We ran r2SCAN+rVV10 on RbCdGeAs2 (space group P-1) and found that its electron density-of-states effective mass is 0.60 m_0, its density of states effective mass of holes mdh is 1.89 m_0, its minimum interband spacing to the next-higher band over near-edge electron states is 0.39 eV, its electron effective mass in the lightest direction is 0.26 m_0, its m*e along the heaviest axis is 1.26 m_0 and its energy separation between the CBM and the opposite-spin conduction band edge is 0.00 eV.